{"formula": "Zr2B2S", "sg": "P-6m2", "xc": "r2SCAN+rVV10", "cell volume (5 atoms) [Å³]": 65.35}
{"formula": "Hg2Zn5Se2Te5", "sg": "R3m", "xc": "PET-OMat-S (machine-learned potential)", "unit-cell volume (hexagonal axes, 42 atoms) [Å³]": 1254}
{"formula": "YLiI4", "sg": "C2/m", "xc": "HSE06+D3", "volume of the unit cell [Å³]": 1886, "number of formula units Z": 8}
{"formula": "Co2LiIO6", "sg": "R3", "xc": "HSE06", "unit-cell volume (hexagonal axes) [Å³]": 292.3, "number of formula units Z": 3, "volume per atom [Å³]": 9.742}
{"formula": "RuWTa2", "sg": "Fm-3m", "xc": "rSCAN", "unit cell volume [Å³]": 259.4, "number of formula units Z": 4}
{"formula": "FeCaO2Br", "sg": "C2/m", "xc": "r2SCAN+U", "unit-cell volume (20 atoms) [Å³]": 345.4, "volume per atom [Å³]": 17.27}
{"formula": "Pd2NiP4S2", "sg": "P21/c", "xc": "r2SCAN+rVV10", "conventional cell volume (18 atoms) [Å³]": 305.3}
{"formula": "CuAl7W12O48", "sg": "P1", "xc": "r²SCAN", "unit-cell volume [Å³]": 1040, "number of formula units Z": 1}
{"formula": "Nb3TaB3C", "sg": "Cm", "xc": "HSE06", "volume of the conventional unit cell (Z = 2) [Å³]": 175.8}
{"formula": "HgZnSeTe", "sg": "Pmm2", "xc": "GGA-PBEsol", "unit cell volume (4 atoms) [Å³]": 112.8}
{"formula": "CaMgSeTe", "sg": "R3m", "xc": "PET-OMat-S (machine-learned potential)", "cell volume (hexagonal axes, Z = 3) [Å³]": 318.6}
{"formula": "NiCoFe2", "sg": "P4/mmm", "xc": "EAM (force field)", "conventional cell volume (Z = 1) [Å³]": 45.45, "volume per atom [Å³]": 11.36}
{"formula": "Hf4CN2S2", "sg": "P-3m1", "xc": "GGA-PBEsol", "cell volume (Z = 1) [Å³]": 130.0}
{"formula": "AuO2", "sg": "Cmcm", "xc": "PBE+D3(BJ)", "volume of the unit cell [Å³]": 169.5, "number of atoms in the cell": 12, "volume per atom [Å³]": 14.13}
{"formula": "Na2K2SeTe", "sg": "P4mm", "xc": "GGA-PBEsol", "unit cell volume (6 atoms) [Å³]": 186.5, "volume per atom [Å³]": 31.08}
{"formula": "Sn2ZrMg2Se8", "sg": "P212121", "xc": "r²SCAN", "cell volume (Z = 4) [Å³]": 1368}
{"formula": "TaNaF6", "sg": "P42/mcm", "xc": "PET-MAD-S 1.6 (machine-learned potential)", "cell volume (16 atoms) [Å³]": 218.5}
{"formula": "BaCuGe2O6", "sg": "P-4", "xc": "r²SCAN", "conventional cell volume (Z = 2) [Å³]": 314.4, "volume per atom [Å³]": 15.72}
{"formula": "ZnNaAs", "sg": "P4/nmm", "xc": "GGA-PBE", "volume of the conventional unit cell (6 atoms) [Å³]": 125.2}
{"formula": "AsS16F48N15", "sg": "Cm", "xc": "HSE06+D3", "conventional cell volume (Z = 2) [Å³]": 2594}
{"formula": "Ba2SrTi2O7", "sg": "Cmmm", "xc": "GGA-PBEsol", "cell volume V [Å³]": 655.2, "number of formula units Z": 4, "volume per atom [Å³]": 13.65}
{"formula": "NbTaN2", "sg": "Pmm2", "xc": "GGA-PBEsol", "cell volume [Å³]": 85.08, "number of atoms in the cell": 8}
{"formula": "MoHf2Si6", "sg": "I4/mmm", "xc": "GGA-PBEsol", "unit cell volume (Z = 2) [Å³]": 267.6, "volume per atom [Å³]": 14.86}
{"formula": "Mn2CoSc3", "sg": "P4/mmm", "xc": "PET-OMat-S (machine-learned potential)", "unit-cell volume (Z = 1) [Å³]": 99.84}
{"formula": "BaSr2Fe2O6", "sg": "I4/mmm", "xc": "GGA-PBEsol", "remark": "not the ground state", "volume of the conventional unit cell (22 atoms) [Å³]": 304.2}
{"formula": "Ba2FeAs2O8", "sg": "C2/m", "xc": "PBE+U", "volume of the conventional unit cell (26 atoms) [Å³]": 472.9}
{"formula": "Au8TiZr", "sg": "P4/m", "xc": "HSE06", "unit cell volume [Å³]": 174.3, "number of formula units Z": 1}
{"formula": "ZnCdS2", "sg": "P-4m2", "xc": "LDA", "cell volume V [Å³]": 83.86, "number of formula units Z": 1}
{"formula": "zinc blende BeSe", "sg": "F-43m", "xc": "GGA-PBE", "unit-cell volume (8 atoms) [Å³]": 138.9, "volume per atom [Å³]": 17.36}
{"formula": "Ni3B2", "sg": "Immm", "xc": "r²SCAN", "unit cell volume (10 atoms) [Å³]": 84.05, "volume per atom [Å³]": 8.405}
{"formula": "Sn4SSeTe2", "sg": "C2/m", "xc": "GGA-PBE", "cell volume [Å³]": 478.9, "number of formula units Z": 2}
{"formula": "Sn2CdMgAs4", "sg": "I-4", "xc": "GGA-PBEsol", "unit cell volume [Å³]": 443.4, "number of formula units Z": 2}